We ran DFT (r2SCAN) on ZrIrB4 (space group Pbam) and found that its formation energy per atom is -0.55 eV/atom. When orthorhombic Rh₂Ta (space group Cmmm) is calculated with DFT (r2SCAN), the formation energy per atom is -0.64 eV/atom. When triclinic V₂GaAlO₈ (space group P1̄) is calculated with DFT (r2SCAN), the formation energy per atom is -2.59 eV/atom. We ran hybrid DFT (HSE06) on orthorhombic BiInCuCo (space group Pmn2₁) and found that its formation energy per atom is 0.30 eV/atom. We ran MS-B86bl on rhombohedral Ge₄Si₃ (space group R3m) (remark: doubtful: it includes the strain energy of another functional's geometry) and found that its formation energy per atom is 0.02 eV/atom. We ran DFT (r2SCAN) on triclinic Os₉O₁₀ (space group P1̄) and found that its formation energy per atom is -0.26 eV/atom. When orthorhombic La₂MgBaO₅ (space group Immm) is calculated with vdW-DF-cx (remark: doubtful: it includes the strain energy of another functional's geometry), the formation energy per atom is -3.33 eV/atom. We ran DFT (r2SCAN) on rhombohedral Zr₄ScC₄O (space group R3m) and found that its formation energy per atom is -1.43 eV/atom.